{"formula": "In4Sn", "sg": "P4/nbm", "xc": "PET-OMAD-S (machine-learned potential)", "volume of the unit cell (Z = 2) [Å³]": 271.1, "volume per atom [Å³]": 27.11}
{"formula": "Sr4SeS3", "sg": "Pm-3m", "xc": "LDA", "volume of the unit cell (8 atoms) [Å³]": 213.1}
{"formula": "Mo4SSe6Te", "sg": "Pm", "xc": "PBE+D3(BJ)", "volume of the unit cell [Å³]": 239.8, "number of formula units Z": 1}
{"formula": "double perovskite Cs2NaCeCl6", "xc": "r2SCAN+rVV10", "volume of the unit cell (Z = 4) [Å³]": 1274, "volume per atom [Å³]": 31.86}
{"formula": "Hf6ZrTiN2", "sg": "I4/mmm", "xc": "GGA-PBEsol", "volume of the unit cell (20 atoms) [Å³]": 349.2, "volume per atom [Å³]": 17.46}
{"formula": "La4Zr4Bi3Pb", "sg": "I4mm", "xc": "GGA-PBEsol", "volume of the unit cell (Z = 2) [Å³]": 683.3, "volume per atom [Å³]": 28.47}
{"formula": "MgBi2SnO6", "sg": "Cm", "xc": "GGA-PBE", "volume of the unit cell [Å³]": 289.2, "number of atoms in the cell": 20}
{"formula": "Nb4W", "sg": "I4/m", "xc": "r²SCAN", "volume of the unit cell [Å³]": 175.1, "number of atoms in the cell": 10}
{"formula": "WVTiC3", "sg": "P-6", "xc": "PET-OMat-S (machine-learned potential)", "volume of the unit cell (6 atoms) [Å³]": 60.73}
{"formula": "Pd8Ga2Bi", "sg": "C2/m", "xc": "r²SCAN", "volume of the unit cell [Å³]": 348.9, "number of atoms in the cell": 22}
{"formula": "Pb2TiTcO6", "sg": "Pc", "xc": "r²SCAN", "volume of the unit cell (Z = 4) [Å³]": 502.0}
{"formula": "ScAl2InO6", "sg": "Cm", "xc": "r²SCAN", "volume of the unit cell [Å³]": 221.6, "number of atoms in the cell": 20, "volume per atom [Å³]": 11.08}
{"formula": "Lu2Cr3O12", "sg": "Pbcn", "xc": "r²SCAN", "volume of the unit cell [Å³]": 1207, "number of formula units Z": 4}
{"formula": "Ta4W", "sg": "R-3m", "xc": "OFR2", "volume of the unit cell (hexagonal axes) [Å³]": 259.7, "number of atoms in the cell": 15}
{"formula": "ZrTiSnS6", "sg": "P3m1", "xc": "HSE06+D3(BJ)", "volume of the unit cell [Å³]": 183.4, "number of atoms in the cell": 9}
{"formula": "CsRbPtC2", "sg": "P3m1", "xc": "MACE-MPA-0 (machine-learned potential)", "volume of the unit cell (Z = 1) [Å³]": 138.1}
{"formula": "AlPO4", "sg": "Cm", "xc": "r²SCAN", "volume of the unit cell (12 atoms) [Å³]": 187.7}
{"formula": "TlSnGaF6", "sg": "P3", "xc": "r²SCAN", "volume of the unit cell [Å³]": 148.0, "number of formula units Z": 1, "volume per atom [Å³]": 16.44}
{"formula": "Hf3PO", "sg": "Cmcm", "xc": "SevenNet-l3i5 (machine-learned potential)", "volume of the unit cell (20 atoms) [Å³]": 315.9, "volume per atom [Å³]": 15.79}
{"formula": "Ba2MnMoO6", "sg": "R-3m", "xc": "r2SCAN+U", "volume of the unit cell (hexagonal axes, Z = 6) [Å³]": 856.8}
{"formula": "Mg2Ru5SiP2", "sg": "P4/mbm", "xc": "r²SCAN", "volume of the unit cell (Z = 2) [Å³]": 278.6}
{"formula": "In2Ga2BSb5", "sg": "I-4m2", "xc": "GGA-PBEsol", "volume of the unit cell [Å³]": 568.6, "number of atoms in the cell": 20, "volume per atom [Å³]": 28.43}
{"formula": "PbZn3Te4", "sg": "P-43m", "xc": "HISS+SOC", "volume of the unit cell (Z = 1) [Å³]": 262.4}
{"formula": "Pt3Zn", "sg": "Fmmm", "xc": "LDA", "volume of the unit cell (16 atoms) [Å³]": 230.6}